DFT results

According to r2SCAN, MgZn2-type HoRe<sub>2</sub> has a real relative permittivity (n² − k²) at 633 nm of -8.0 and an imaginary part of the dielectric function at 633 nm of 29.
According to rVV10, the neutral molybdenum self-interstitial in NbMo2ReS8 (Pmm2, #25) (24-atom supercell, referenced to the pure elements) (remark: doubtful: the cells may differ in a second way, such as a distortion that only some of them made, so their differences needn't come from the stated change) has a formation energy of 0.69 eV.
According to r2SCAN, MgFeRh<sub>4</sub>Ga<sub>2</sub> (P4/mmm) has a formation enthalpy of -0.67 eV atom⁻¹.
At the PET-OMat-S (machine-learned potential) level, CrCoGe (P-62m) shows a single-crystal elastic constant C44 of 88.90 GPa, a Poisson's ratio ν<sub>H</sub> in the Hill approximation of 0.295, a longitudinal wave velocity of the polycrystalline aggregate of 5.440 km/s, an aggregate shear-wave velocity V<sub>S</sub> of 2.933 km/s and a Debye temperature (elastic) of 414.6 K.
At the HSE06 + spin-orbit coupling level, holes in ordered Zr<sub>0.75</sub>Ti<sub>0.25</sub>S<sub>2</sub> (R-3m) shows a thermoelectric power (TEP) at 600 K with doping of 1e+18 per cubic centimetre of 683 μV/K, a thermoelectric power (TEP) at 600 K with doping of 1e+19 per cubic centimetre of 485 μV/K, a thermoelectric power (TEP) at 600 K with doping of 1e+20 per cubic centimetre of 288 μV/K and a thermoelectric power (TEP) at 600 K with doping of 1e+21 per cubic centimetre of 110 μV/K.
According to the Bethe-Salpeter equation (on r2SCAN's bands), LaYAl<sub>2</sub>O<sub>6</sub> (Pmn2<sub>1</sub>) has a BSE binding energy of the lowest singlet exciton of 0.670 eV, an energy offset ΔE of the lowest optically bright exciton from the lowest singlet state of 0.000 meV, an energy difference ΔE between the first non-dark singlet state and the lowest singlet state of 0.000 meV, a first bright exciton's total oscillator strength of 0.34 per nm³ and an oscillator strength f of the lowest-energy bright exciton, maximized over light polarization of 1.0 per nm³.
According to r2SCAN+rVV10, ordered ScTe<sub>0.5</sub>S<sub>0.5</sub> (R3m) has a volume per atom of 20.9 Å³ per atom.
At the r2SCAN with HSE06 band edges level, O vacancy in Ag2PdO2 (Immm) (in equilibrium with the phases into which the crystal would decompose) (remark: The perfect crystal gains by a distortion that a defect or a carrier set off in another calculation, so it is probably unstable at 0 K, and these numbers are for the undistorted form) shows a formation energy for E<sub>F</sub> in the middle of the band gap of 0.74 eV.
At the r2SCAN level, ordered Zr<sub>0.8</sub>Ti<sub>0.2</sub>In (P4/mmm) shows a free-carrier plasma frequency of 4.12 eV, a root mean square (RMS) electron velocity on the Fermi surface of 5.16 ×10⁵ m/s, a product of resistivity and mean free path of 16.3 ×10⁻¹⁶ Ω m², a smallest principal plasma frequency of 1.69 eV, a highest plasma frequency ω<sub>p</sub> in any direction of 4.90 eV and a ρλ product along the best axis of 11.6 ×10⁻¹⁶ Ω m².
According to r2SCAN, CoZn4 (I4/m) has a ⟨q<sub>Bader</sub>⟩(Co) of -0.21 e and a ⟨q<sub>Bader</sub>⟩(Zn) of 0.05 e.
According to r2SCAN+rVV10, TcNaBr5 (#15) has an avg. Bader vol. (Na) of 10.7 Å3, an avg. Bader vol. (Tc) of 14.0 Å3 and an avg. Bader vol. (Br) of 35.0 Å3.
According to r2SCAN, pyrochlore bismuth pyrostannate (remark: has imaginary modes) has a min. phonon freq. (imag. as negative) of -77 cm⁻¹ and a frequency of the highest phonon mode of 731 cm⁻¹.
According to r2SCAN, La<sub>3</sub>RuSn<sub>2</sub> (Pnma) has a calculated bandgap of 0.00 eV.
At the r2SCAN+rVV10 level, CsNa<sub>2</sub>BiCl<sub>6</sub> (R3) shows a volume per atom of 29.1 Å³ per atom.
At the r2SCAN level, Rh<sub>2</sub>Ni<sub>2</sub>Mg<sub>3</sub>In (Fmmm) shows a volume per atom of 14.6 Å³ per atom.
At the r2SCAN level, NbPtAuZn (P4mm) shows a 4d-projected electron count per Nb site in the occupied bands of 4.3, an occupied Nb 4d band center relative to the Fermi level of -2.57 eV, a 5d-projected electron count per Pt site in the occupied bands of 9.0, an occupied Pt 5d band center relative to the Fermi level of -4.02 eV, a 5d-projected electron count per Au site in the occupied bands of 9.6 and an occupied Au 5d band center relative to the Fermi level of -5.31 eV.
According to r2SCAN, SrCaZnSi3 (Fmmm) has a compression modulus of 65 GPa.
At the r2SCAN level, Rh<sub>2</sub>IrZn (Cm) shows a DOS at the Fermi level (SOC included) of 0.94 per eV per atom and a cohesive energy per atom with spin-orbit coupling (SOC) of 4.76 eV atom⁻¹.
At the r2SCAN+rVV10 with HSE06 band edges level, a Fm-3m Co(111)/P-3c1 Mg<sub>4</sub>Nb<sub>2</sub>O<sub>9</sub>(0001) stack (remark: this method failed a lab check: a barrier's change between two metals on one substrate) shows a Schottky barrier to the conduction band of 2.35 eV and a Schottky barrier to the valence band of 2.90 eV.
At the r2SCAN with HSE06 band edges level, substitutional Mg on the Y site in YOF (yttrium oxide fluoride) (Pnma) (remark: further charges may be stable) shows an emission bandwidth at room temperature for electron capture by a center of charge 0 of 0.78 eV.
At the r2SCAN level, Hf<sub>2</sub>Pd (I4/mcm) shows a modulus of rigidity of 13 GPa and a modulus of elasticity of 38 GPa.
At the r2SCAN level, Y<sub>6</sub>Al<sub>2</sub>ON (Fm-3m) shows a perceptual lightness L* of 81, a CIELAB a* (+ red, − green) of 5, a b* (CIELAB color) of 0.00 and a C* value in CIELAB color space of 5.
At the r2SCAN level, the (110) facet of La<sub>2</sub>Rh<sub>2</sub>O<sub>7</sub> (Fd-3m) shows a specific surface energy of 1.22 J/m².
At the r2SCAN+rVV10 level, C<sub>8</sub>H<sub>4</sub>N<sub>8</sub>Tl<sub>2</sub> (C2/c) shows a density of states effective mass for electrons of 5.3 m0, a conduction band effective density of states N<sub>c</sub> at room temperature of 3.1e+20 cm^-3, an energy separation between the two lowest conduction bands of 0.00 eV, a m<sub>h</sub>* of 4.6 m0, a density of states effective mass of holes of 7.0 m0 and a 300 K effective density of valence-band states N<sub>V</sub> of 4.6e+20 cm^-3.